SrCa₂Se₃ (space group P3̄m1, No. 164)
functional: r2SCAN+rVV10
magnitude of e²qQ/h at the Ca site: 0.189 MHz
highest-frequency Ca NQR line: 0.041 MHz